Cs2RbMg3H9 (R-3m) was studied in r2SCAN, where its E_hull equals 4 meV/atom, its cohesion energy equals 2.22 eV per atom and its D_calc equals 2.97 g/cm^3.